DFT results

Task: estimate the r2SCAN meta-GGA result for a (010) slab of La₂PtCuGe₄ (Amm2) (d_slab = 8.7 Å).
Answer: electron work function 3.77 eV

Task: estimate the r2SCAN meta-GGA result for the (100) surface of MnAlGe (P4mm).
Answer: electron work function 4.30 eV

Q: What does r2SCAN meta-GGA give for a (211) slab of NiAl₂ (Fm3̄m) (non-spin-polarized)?
A: The electron work function is 4.20 eV.

Q: What does HSE06 hybrid DFT give for the (11-20) surface of Mg3Y4Bi (R-3m) (8.0 Å film)?
A: The electron work function is 3.64 eV.